1. wolframite-type ZnWO4, Li_{Zn} defect: r2SCAN with HSE06 band edges PL band width W(300 K) for electron capture by the 0 state 0.69 eV
2. C18H32Cl2N2O4 (P-1): r2SCAN+rVV10 first-order pressure coefficient of the electronic gap -30.8 meV/GPa, calculated volumetric deformation potential of the energy gap 0.40 eV, calculated derivative of the smallest direct gap with respect to ln V 0.40 eV, inverse volume compressibility 12.9 GPa
3. tetragonal YCoSi (P4/nmm): r²SCAN ΔE_f -0.7 eV atom⁻¹
4. rhombohedral K4NaI5 (R-3m): r2SCAN+rVV10 formation energy relative to the convex hull 6 meV atom⁻¹, cohesion energy 2.85 eV atom⁻¹, volumetric mass density 3.31 g/cm3, formation energy E_f calculated with spin–orbit coupling (SOC) -1.628 eV atom⁻¹
5. tetragonal Sr2V5O9 (P4/mmm), ISPIN = 1: r²SCAN ΔE_f -2.7 eV atom⁻¹
6. Ta2AlC MAX phase (P6_3/mmc): PBEsol + SOC highest phonon energy ħω_max 87 meV
7. triclinic C26H20B2Cl2N4O4 (P-1): r2SCAN+rVV10 incompressibility 14 GPa
8. BaCr2(P2O7)2 (P-1): r2SCAN+U mean on-site force constant Φ_ii of Ba 85 N/m, mean on-site force constant Φ_ii of Cr 384 N/m, mean on-site force constant Φ_ii of P 1016 N/m, mean on-site force constant Φ_ii of O 374 N/m
9. tetragonal BiAsO4 (I4_1/amd): HSE calculated direct band gap 4.92 eV, calculated SOC-corrected band gap 4.02 eV
10. P-3m1 La2O2Se(01-11) on P4/nmm PbBrF(001): r2SCAN+rVV10 work of separation (WoS) 0.51 J m-2, shortest distance across the interface 2.82 angstrom, interface dipole -1.18 eV
11. cubic MnRuCoGa(110) surface (F-43m), 4.1 Å thick film: HSE work function Φ 4.1 eV
12. theta-Al2O3 (C2/m), V_{Al}-Mg_{Al} complex: PBE0 (remark: Mg_Al–v_Al can rearrange into a lower defect) E_b for Mg_{Al}⁻¹ + V_{Al}⁰ → (Mg_{Al}–V_{Al})⁻¹ (positive = bound) -0.04 eV, E_b for Mg_{Al}⁻¹ + V_{Al}⁻¹ → (Mg_{Al}–V_{Al})⁻² (positive = bound) -0.28 eV
13. rhombohedral Mg2BN2Br (R-3m): the RPA on formation and cohesion (on r2SCAN's orbitals) random-phase-approximation (RPA) formation energy -1.24 eV atom⁻¹, E_coh (RPA) 4.41 eV atom⁻¹
14. hexagonal WO3(21-30) surface (P6): r²SCAN (remark: may be polar) γ_surf 1.1 J m-2
15. tetragonal FeNiRh (I4mm): r2SCAN + SOC μ_orb of Ni (spins ∥ c) 0.084 Bohr magnetons, m_orb(Ni) for M ∥ a 0.059 Bohr magnetons
16. PrTiN2 (Pmmn): r2SCAN with the coupling to phonons linear specific heat coefficient γ_el (r2SCAN, incl. any SOC correction) 6.82 mJ/(mol K²)
17. tetragonal barium orthostannate (001) deposited on zircon-type calcium chromate (101): r2SCAN+rVV10 work of separation (WoS) 0.661 J m-2, shortest distance across the interface 2.26 angstrom, interface dipole -0.591 eV
18. tetragonal MgTiNi2 (P4/mmm): r²SCAN modulus of rigidity (G) 51.7 GPa, elastic modulus 135 GPa, negative ratio of transverse to axial strain 0.30, volumetric mass density 5.69 g/cm3, inverse volume compressibility 113 GPa, universal anisotropy index A^U 0.58
19. orthorhombic Y3Mg4Rh4 (Immm): r²SCAN calculated band-gap energy 0.0 eV
20. monoclinic FeNbTe3 (P2_1/m), ISPIN = 1: r²SCAN volumetric mass density 6.62 g/cm3, cohesion energy 3.77 eV atom⁻¹, DOS at E_F 0.482 per eV per atom
21. tetragonal BaAgInSn2 (I4mm): r²SCAN Ag–In nearest-neighbor distance 2.73 angstrom, Ag–Sn nearest-neighbor distance 2.84 angstrom, Ba–In nearest-neighbor distance 3.72 angstrom
22. monoclinic Sr2PdAmO6 (P2_1/c): r²SCAN V/N 14 Å^3/atom
23. orthorhombic ZrAu3(021) surface (Pmmn), terminated by ZrAu3 over ZrAu3: r²SCAN tensile surface stress τ averaged over in-plane directions 1.7 N/m
24. CaGeSe2 (Pm): r²SCAN Kurtz–Perry effective second-harmonic generation coefficient d_KP 348 pm/V, d_max for E(2ω) ∥ E(ω) 611 pm/V, Miller's delta 0.373 pm/V